Calculated properties

Task: estimate the r2SCAN+U result for Mn4Y8Ba5O21 (space group #87).
Answer: formation energy from the elements -3.3 eV per atom

Q: What does r²SCAN give for Dy3CuSiSe7 (space group P63)?
A: The formation energy from the elements is -1.5 eV per atom.

Task: estimate the r2SCAN+rVV10 result for SrAgNaI4 (space group #74).
Answer: formation energy from the elements -1.3 eV per atom

Q: What does r²SCAN give for Zn3K2O4 (space group #15)?
A: The formation energy from the elements is -1.6 eV per atom.

Task: estimate the r²SCAN result for BaAg9In2 (space group R-3m).
Answer: formation energy from the elements -0.1 eV per atom

Q: What does r²SCAN give for RuCu2O5 (space group #71)?
A: The formation energy from the elements is -0.7 eV per atom.

Q: What does HSE give for CoFeBaP2 (space group #119) (remark: doubtful: it includes the strain energy of another functional's geometry)?
A: The formation energy from the elements is -0.5 eV per atom.

Task: estimate the HSE result for FeSr2O2F2 (space group #139).
Answer: formation energy from the elements -3.0 eV per atom

Task: estimate the r²SCAN result for Mg2Cu3F8 (space group #10).
Answer: formation energy from the elements -2.5 eV per atom

Q: What does BEEF-vdW give for Ga2Ni2Se5 (space group #164)?
A: The formation energy from the elements is -0.4 eV per atom.

Task: estimate the r²SCAN result for Hf5Ge3N (space group P63/mcm).
Answer: formation energy from the elements -1.1 eV per atom

Task: estimate the r²SCAN result for calcium trisulfide (space group #41).
Answer: formation energy from the elements -1.1 eV per atom